Task: estimate the r2SCAN+rVV10 result for K3Au3SbAs [R3m].
Answer: ρ_calc 6.67 g/cm3, decomposition energy (negative if stable) 5 meV per atom and energy of cohesion 3.03 eV/atom

Q: What does DFT (r2SCAN) give for Mo6ReRh [Pm-3]?
A: The ρ_calc is 11.67 g/cm3, the decomposition energy (negative if stable) is 62 meV per atom, the energy of cohesion is 5.84 eV/atom and the total DOS at the Fermi energy is 0.79 per eV per atom.

Q: What does DFT (PBE) give for Li [P6/mmm]?
A: The ρ_calc is 0.57 g/cm3, the energy of cohesion is 1.60 eV/atom and the total DOS at the Fermi energy is 0.46 per eV per atom.
When Li (Im-3m) is measured, the density is 0.53 g/cm³ and the cohesive energy is 1.66 eV per atom.

Task: estimate the DFT (r2SCAN) result for CaZn4O5 [I-4].
Answer: ρ_calc 4.99 g/cm3, decomposition energy (negative if stable) 56 meV per atom and energy of cohesion 4.11 eV/atom

Q: What does DFT (r2SCAN) give for Ba2Pt3Zn14 [R-3m]?
A: The ρ_calc is 8.85 g/cm3, the decomposition energy (negative if stable) is 54 meV per atom, the energy of cohesion is 2.56 eV/atom and the total DOS at the Fermi energy is 0.34 per eV per atom.

Q: What does DFT (r2SCAN) give for perovskite CdHfO3?
A: The ρ_calc is 9.05 g/cm3, the decomposition energy (negative if stable) is 18 meV per atom and the energy of cohesion is 5.96 eV/atom.

Task: estimate the DFT (r2SCAN) result for EuAuAl [Pnma].
Answer: ρ_calc 9.31 g/cm3, decomposition energy (negative if stable) -12 meV per atom, energy of cohesion 3.80 eV/atom and total DOS at the Fermi energy 0.66 per eV per atom

Q: What does DFT (r2SCAN) give for Be3HCO3(OH) [Pm]?
A: The ρ_calc is 2.28 g/cm3 and the energy of cohesion is 5.52 eV/atom.